{"formula": "Si33.33O66.67 glass", "case": "Ga_Si", "xc": "hybrid DFT (HSE06)", "remark": "this method failed its lab check; a learned potential made the glass; HSE06 spreads holes too much in silica", "standard deviation of the (0/-1) charge transition level above the VBM across sites [eV]": 0.19}